First-principles data

Calculations on CuZn(110) in contact with BaO(001) (rock salt structure) with r2SCAN+rVV10 (remark: this method failed a lab check: a work of adhesion's change between two substrates) yield a work of separation of 0.79 J m-2, a W_adh (upper limit 2 × metal surface energy) of 0.79 J m-2 and an equilibrium wetting angle θeq of 121 degrees. Calculations on Zr5Te6(10-10) [P-3m1] on top of NaYS2(0001) [R-3m] with r2SCAN+rVV10 (remark: this method failed a lab check: work of separation) yield a work of separation of 0.284 J m-2. Calculations on P6/mmm LaCu2(10-10) on P42/mnm GeO2(100) with r2SCAN+rVV10 (remark: this method failed a lab check: work of separation) yield a work of separation of 2.44 J m-2. With r2SCAN+rVV10, we obtain for GdGaO3(100) [Pnma] on top of ZrO2(110) [Pca21] a work of separation of 2.46 J m-2, a minimum atom–atom distance between film and substrate of 2.02 angstrom and an interface dipole potential step ΔV of 0.97 eV. Calculations on K3As(10-10) [P63/mmc] on top of InSe(0001) [P-6m2] with r2SCAN+rVV10 yield a work of separation of 0.31 J m-2 and a minimum atom–atom distance between film and substrate of 3.24 angstrom. Calculations on VTc(111) [Pm-3m] on top of Mg4Nb2O9(0001) [P-3c1] with r2SCAN+rVV10 (remark: this method failed a lab check: work of separation) yield a work of separation of 1.66 J m-2. Calculations on Bi2O2Te(103) [I4/mmm] on top of GaAs(110) [F-43m] with r2SCAN+rVV10 yield a work of separation of 0.657 J m-2, a minimum atom–atom distance between film and substrate of 1.93 angstrom and an interface dipole potential step ΔV of -0.448 eV. With r2SCAN+rVV10, we obtain for CdS(100) [F-43m] on top of ZnGa2O4(100) [Fd-3m], lattice match 2 a work of separation of 2.01 J m-2, a minimum atom–atom distance between film and substrate of 2.26 angstrom and an interface dipole potential step ΔV of 0.325 eV. Calculations on TiGa3(101) [I4/mmm] on top of PbTe(100) [Fm-3m] with r2SCAN+rVV10 (remark: this method failed a lab check: work of separation) yield a work of separation of 1.08 J m-2. Calculations on Bi2S3(100) [Pnma] on top of PoO2(110) [Fm-3m] with r2SCAN+rVV10 yield a work of separation of 0.47 J m-2, a minimum atom–atom distance between film and substrate of 2.54 angstrom and an interface dipole potential step ΔV of 0.93 eV. Calculations on Dy2O3(110) [Ia-3] on top of CdS(110) [F-43m] with r2SCAN+rVV10 yield a work of separation of 0.820 J m-2, a minimum atom–atom distance between film and substrate of 2.19 angstrom and an interface dipole potential step ΔV of -1.77 eV. With r2SCAN+rVV10, we obtain for Y4C5(010) [Pbam] on top of GaN(0001)A [P63mc] (remark: this method failed a lab check: work of separation) a work of separation of 2.82 J m-2. With r2SCAN+rVV10, we obtain for CuTe(001) [Pmmn] on top of PbBrF(001) [P4/nmm] (remark: this method failed a lab check: work of separation) a work of separation of 0.279 J m-2. Calculations on ZnWO4(111) [P2/c] on top of ZrO2(11-1) [P21/c] with r2SCAN+rVV10 yield a work of separation of 1.63 J m-2, a minimum atom–atom distance between film and substrate of 1.97 angstrom and an interface dipole potential step ΔV of 0.831 eV. With r2SCAN+rVV10, we obtain for La(111) in contact with Ta2Si(112) (CuAl2 structure) a work of separation of 2.87 J m-2, a W_adh (upper limit 2 × metal surface energy) of 1.70 J m-2, an equilibrium wetting angle θeq of 0 degrees and an equilibrium interface separation deq of 2.18 angstrom. Calculations on Pnma K2SO4(001) on Fd-3m Si(100), fit 2 with r2SCAN+rVV10 yield a work of separation of 0.566 J m-2, a minimum atom–atom distance between film and substrate of 1.82 angstrom and an interface dipole potential step ΔV of -3.00 eV. With r2SCAN+rVV10, we obtain for R-3m HgIn(01-12) on Pnnm OsP2(010) (remark: this method failed a lab check: work of separation) a work of separation of 1.39 J m-2. With r2SCAN+rVV10, we obtain for P6/mmm NbAu2(10-11) on P41212 Ti5Si4(001) a work of separation of 3.40 J m-2, a minimum atom–atom distance between film and substrate of 2.33 angstrom and a ΔΦ (film relative to the substrate) of 0.797 eV. Calculations on MoSe2(0001) [P63/mmc] on top of KAs(010) [P212121] with r2SCAN+rVV10 yield a work of separation of 0.26 J m-2, a minimum atom–atom distance between film and substrate of 3.22 angstrom and an interface dipole potential step ΔV of 2.03 eV. With r2SCAN+rVV10, we obtain for P63/mcm Nb5N6(10-10) on I4/mmm In(001), fit 2 a work of separation of 2.21 J m-2, a minimum atom–atom distance between film and substrate of 2.47 angstrom and a ΔΦ (film relative to the substrate) of -0.561 eV. With r2SCAN+rVV10, we obtain for F-43m AlAs(110) on P42/nmc Zn3P2(100) a work of separation of 1.72 J m-2, a minimum atom–atom distance between film and substrate of 2.36 angstrom and an interface dipole potential step ΔV of 0.08 eV. With r2SCAN+rVV10, we obtain for CoAl(110) in contact with Mo2C(101) (ζ-Fe2N structure) a work of separation of 3.67 J m-2, a W_adh (upper limit 2 × metal surface energy) of 3.67 J m-2, an equilibrium wetting angle θeq of 68.2 degrees and an equilibrium interface separation deq of 1.81 angstrom. Calculations on TiPtGe(110) [F-43m] on top of Lu2Sn2O7(110) [Fd-3m] with r2SCAN+rVV10 yield a work of separation of 2.09 J m-2, a minimum atom–atom distance between film and substrate of 1.82 angstrom and an interface dipole potential step ΔV of 1.04 eV. With r2SCAN+rVV10, we obtain for TaNi3(010) [Pmmn] on top of LaGa2(10-12) [P6/mmm] a work of separation of 3.65 J m-2, a minimum atom–atom distance between film and substrate of 2.35 angstrom and a ΔΦ (film relative to the substrate) of 2.14 eV. Calculations on Cc Cu2GeS3(010) on I41/amd TiO2(101) with r2SCAN+rVV10 yield a work of separation of 0.977 J m-2, a minimum atom–atom distance between film and substrate of 1.83 angstrom and an interface dipole potential step ΔV of -0.0119 eV. Calculations on Ag(110) [Fm-3m] on top of ZnGa2O4(110) [Fd-3m], lattice match 2 with r2SCAN+rVV10 (remark: this method failed a lab check: work of separation) yield a work of separation of 1.05 J m-2. With r2SCAN+rVV10, we obtain for Bi2TeO5(100) [Aem2] on top of BaO2(001) [I4/mmm] a work of separation of 0.631 J m-2, a minimum atom–atom distance between film and substrate of 2.60 angstrom and an interface dipole potential step ΔV of 0.203 eV. Calculations on Ni3Se2(10-11) [R32] on top of TaAs2(20-1) [C2/m] with r2SCAN+rVV10 yield a work of separation of 1.21 J m-2, a minimum atom–atom distance between film and substrate of 2.32 angstrom and a ΔΦ (film relative to the substrate) of -0.520 eV. Calculations on PbZrO3(100) [Pbam] on top of SnO2(100) [P42/mnm], lattice match 2 with r2SCAN+rVV10 yield a work of separation of 0.799 J m-2, a minimum atom–atom distance between film and substrate of 2.00 angstrom and an interface dipole potential step ΔV of -1.21 eV. With r2SCAN+rVV10, we obtain for TiO2(112) [I41/amd] on top of KF(100) [Fm-3m] a work of separation of 0.36 J m-2, a minimum atom–atom distance between film and substrate of 2.65 angstrom and an interface dipole potential step ΔV of 1.06 eV. With r2SCAN+rVV10, we obtain for ZrO2(101) [P42/nmc] on top of Cu2MgSiS4(010) [Pmn21], lattice match 2 a work of separation of 0.737 J m-2, a minimum atom–atom distance between film and substrate of 2.03 angstrom and an interface dipole potential step ΔV of -0.559 eV. With r2SCAN+rVV10, we obtain for FeCo(110) [Pm-3m] on top of La2O3(01-11) [P-3m1] (remark: this method failed a lab check: work of separation) a work of separation of 1.39 J m-2.